{"formula": "As2Bi4Se3", "sg": "P-3m1, trigonal", "xc": "HSE06", "calculated band gap [eV]": 0.44}
{"formula": "Rb2GaAs2", "sg": "P21/c", "xc": "HSE06", "calculated least direct gap [eV]": 1.76, "calculated band gap with spin-orbit coupling [eV]": 1.63}
{"formula": "AcCsI6In2", "sg": "R3, rhombohedral", "xc": "r2SCAN+rVV10", "formation energy [eV per atom]": -1.22}
{"formula": "CuZr", "sg": "Cm, monoclinic", "case": "uniaxial [001] strain of -4.5%", "xc": "r²SCAN", "density of states within about 0.2 eV of the Fermi level [states/eV per atom]": 0.896, "energy relative to the unstrained cell [meV/atom]": 8.045, "uniaxial stress, positive in tension [GPa]": -3.215}
{"formula": "CuSeO4·H2O", "sg": "P-1, triclinic", "case": "temperature: 300 K", "xc": "r²SCAN", "lattice thermal conductivity [W/(m K)]": 2.9, "isotopically pure lattice thermal conductivity [W/(m K)]": 2.9, "lattice thermal conductivity in 100 nm grains [W/(m K)]": 2.4, "lattice thermal diffusivity [mm²/s]": 1.2, "isochoric heat capacity [MJ/(m³ K)]": 2.43}
{"formula": "olivine GeMg2O4", "xc": "r²SCAN", "mean electron effective mass [electron masses]": 0.41}
{"formula": "MoReSe4", "sg": "Pmmn, orthorhombic", "xc": "rVV10", "volume [Å³ per atom]": 21.2}
{"formula": "Cl4Cs2F2Pt", "sg": "I4/mmm, tetragonal", "xc": "r2SCAN+rVV10", "energy above hull [meV/atom]": 36, "cohesive energy [eV/atom]": 3.47, "density [g/cm³]": 4.45, "formation energy with spin-orbit coupling [eV/atom]": -1.849}
{"formula": "As2NaSn2", "sg": "R-3m, rhombohedral", "xc": "r2SCAN+rVV10", "interband ε2 (0.5 eV)": 0.01, "interband ε2 (0.75 eV)": 0.48, "interband ε2 (1 eV)": 8.6, "interband ε2 (1.25 eV)": 18, "interband ε2 (1.5 eV)": 8.3, "interband ε2 (2 eV)": 12}
{"formula": "C10H17NO5S", "sg": "P-1", "xc": "r2SCAN+rVV10", "electrons per atom (filled shells, N 2p)": 4.0, "band centre from the valence band top (filled shells, N 2p) [eV]": -5.00, "electrons per atom (filled shells, S 3p)": 1.4, "band centre from the valence band top (filled shells, S 3p) [eV]": -7.04}
{"formula": "AgAlSc2", "sg": "P4/mmm, tetragonal", "xc": "r²SCAN", "volume [Å³ per atom]": 19.7}
{"formula": "Fd-3m YPt2(100) on Pnma Ca2Sn(001)", "xc": "r2SCAN+rVV10", "remark": "this method failed a lab check: work of separation", "work of separation [J/m²]": 2.10}